First-principles data

Q: What does r2SCAN meta-GGA give for Sr2Cu2ZnO2Se2 (space group No. 139)?
A: The √⟨u²⟩ per Cartesian component for Sr at 298 K is 0.089 Å, the √⟨u²⟩ per Cartesian component for Cu at 298 K is 0.156 Å, the √⟨u²⟩ per Cartesian component for Zn at 298 K is 0.098 Å, the √⟨u²⟩ per Cartesian component for O at 298 K is 0.097 Å and the √⟨u²⟩ per Cartesian component for Se at 298 K is 0.100 Å.